When monoclinic Fe2Se3 (iron(III) selenide) (C2/m) is calculated with r2SCAN meta-GGA, the shortest Fe–Se distance is 2.41 Å.